| formula | space group | method | ion-clamped dielectric constant | ionic part of the relative permittivity | index of refraction | optical anisotropy Δn | R (below Eg) | electronic polarisability [Å³ per formula unit] |
|---|---|---|---|---|---|---|---|---|
| gadolinium copper oxide (Gd3CuO6) | P-1 | r2SCAN and HSE06 | 4.71 | 12.8 | 2.17 | 0.371 | 0.136 | 17.6 |